Calculated properties

* Ti2ZnN MAX phase, plane: (0 0 1), along: 1 0 0: DFT-r2SCAN τ_ideal on (001) along [100] 6.8 GPa, shear strain at maximum shear stress 10 %